| Compound | Space group | Functional | Result |
|---|---|---|---|
| Co2GeS4 | Fd-3m | r2SCAN | unit-cell volume (56 atoms) 917.8 Å³ |
| MgHgS₂ | #26 | PBEsol | unit-cell volume 191.4 Å³; number of formula units Z 2 |
| SrZn₂GaGe | #107 | PET-OMAD-S (machine-learned potential) | unit-cell volume (10 atoms) 195.5 Å³ |
| elpasolite Rb₂NaYF₆ | #225 | HSE06 | unit-cell volume (Z = 4) 708.4 Å³ |
| KLi₂F₃ | #71 | PBEsol | unit-cell volume (12 atoms) 137.5 Å³; volume per atom 11.46 Å³ |
| C₃H₁₄Cl₅N | #9 | r²SCAN+rVV10 | unit-cell volume (Z = 4) 1103 Å³; volume per atom 11.99 Å³ |
| Sr₂IrCu | #160 | r2SCAN | unit-cell volume (hexagonal axes) 373.3 Å³; number of formula units Z 3; volume per atom 31.11 Å³ |
| SO₂Cl₂ | #43 | r²SCAN+rVV10 | unit-cell volume 828.0 Å³; number of formula units Z 8 |
| In3PAs2 | Pm | PBEsol | unit-cell volume 327.1 Å³; number of formula units Z 2 |
| AlAuB₄ | #191 | MACE-MPA-0 (machine-learned potential) | unit-cell volume 55.65 Å³; number of atoms in the cell 6 |
| Y₈AgGe₃Te₄ | #166 | r²SCAN+rVV10 | unit-cell volume (hexagonal axes, 48 atoms) 1315 Å³ |
| GdCr4Al8 | I4/mmm | r2SCAN | unit-cell volume (Z = 2) 424.1 Å³ |
| YTiAl4 | F-43m | PBEsol | unit-cell volume 427.3 Å³; number of formula units Z 4 |
| Al₃BNP₃ | #8 | r²SCAN+D4 | unit-cell volume 247.8 Å³; number of atoms in the cell 16 |
| (NO₂)₈Ag(PF₆)₇F₆ | #65 | HSE06+D3 | unit-cell volume 2018 Å³; number of formula units Z 2 |
| Al₇P₃As₃Sb | #160 | PBEsol | unit-cell volume (hexagonal axes) 949.2 Å³; number of atoms in the cell 42 |
| NbPt₂ | #71 | rev-vdW-DF2 | unit-cell volume (6 atoms) 95.76 Å³ |
| TaVOs₂ | #225 | PBE | unit-cell volume (16 atoms) 241.1 Å³ |
| BaAu2O2 | I41/amd | r2SCAN | unit-cell volume (Z = 4) 383.2 Å³ |
| TiReS₂Te₂ | #156 | rev-vdW-DF2 | unit-cell volume (Z = 1) 132.2 Å³; volume per atom 22.03 Å³ |
| CuAsSe | #62 | MACE-MPA-0 (machine-learned potential) | unit-cell volume 266.0 Å³; number of formula units Z 4 |
| Ti₃In₃Al₂ | #189 | r2SCAN | unit-cell volume (Z = 1) 148.5 Å³; volume per atom 18.56 Å³ |
| V3Co | Pm-3n | MEAM (force field) | unit-cell volume 103.4 Å³; number of atoms in the cell 8 |
| K₂PbCdCl₆ | #123 | SevenNet-l3i5 (machine-learned potential) | unit-cell volume 331.4 Å³; number of formula units Z 1 |
| LiTi₄N₄ | #139 | PBEsol | unit-cell volume 180.5 Å³; number of formula units Z 2 |
| ordered Mg₀.₅Zn₀.₅Se | #156 | LDA | unit-cell volume 93.66 Å³; number of atoms in the cell 4 |
| ZnSeO₃·H₂O | #14 | r2SCAN | unit-cell volume 361.9 Å³; number of atoms in the cell 32 |
| Li₃ScBr₄Cl₂ | #5 | r2SCAN | unit-cell volume (20 atoms) 477.6 Å³ |
| Al₂Ni₃P | #166 | PBE | unit-cell volume (hexagonal axes, 18 atoms) 218.8 Å³ |
| Cd₃Zn₂SeTe₄ | #119 | r²SCAN+rVV10 | unit-cell volume 612.0 Å³; number of atoms in the cell 20 |
| VFe | #65 | PET-OMat-S (machine-learned potential) | unit-cell volume 48.03 Å³; number of formula units Z 2 |
| Zr₄Ga₂S | #12 | PBEsol | unit-cell volume 264.8 Å³; number of formula units Z 2; volume per atom 18.92 Å³ |